With r2SCAN+rVV10, we obtain for K4(CO3)2·3H2O (C2/c, #15) a hydrostatic pressure coefficient of the energy gap of 117 meV/GPa, a computed dE_g/d ln V of -4.40 eV, a computed derivative of the smallest direct gap with respect to ln V of -4.98 eV and a bulk modulus B of 37.5 GPa.